DFT results

[ensemble Monte Carlo (on r²SCAN's valleys corrected by HSE06)] LiGaO2 in Pna21: relative decrease in electron velocity between the peak-velocity field and twice that field = 26 %, peak electron drift velocity = 2.19 10⁷ cm/s, electric field to reach 90% of the maximum electron drift velocity = 550 kV/cm, Monte Carlo electron mobility along the field = 210 cm²/Vs, threshold field Eth for peak electron velocity = 750 kV/cm, average electron energy at 20 kV/cm = 0.042 eV
[ensemble Monte Carlo (on r²SCAN's valleys corrected by HSE06)] BeZnGe2As4 in I-4: relative decrease in electron velocity between the peak-velocity field and twice that field = 8 %, peak electron drift velocity = 0.867 10⁷ cm/s, electric field to reach 90% of the maximum electron drift velocity = 8.7 kV/cm, Monte Carlo electron mobility along the field = 1500 cm²/Vs, average electron energy at 100 kV/cm = 0.299 eV, electron v_avg from x = 0 to 50 nm under an applied field of 100 kV/cm = 1.14 10⁷ cm/s